| compound | symmetry | theory | largest shear thickness coupling k2 [%] | largest clamped film e31f [C/m²] | largest harvesting figure [GPa] |
|---|---|---|---|---|---|
| LiBeSb | P63mc | r2SCAN | 1.8 | 0.41 | 1.0 |